Calculated properties

BaSrCl4 in P4/mmm / DFT-PBE / volume of the unit cell: 188.1 Å³ / number of formula units Z: 1 / volume per atom: 31.36 Å³
LiGd2IrO6 in P21/c / DFT-r2SCAN / unit cell volume (Z = 2): 231.6 Å³
TaNbAg2 in P4/mmm / rev-vdW-DF2 / unit cell volume: 68.79 Å³ / number of formula units Z: 1
Rb3Y2P3 in R-3m / DFT-PBEsol / unit cell volume (hexagonal axes): 998.7 Å³ / number of formula units Z: 3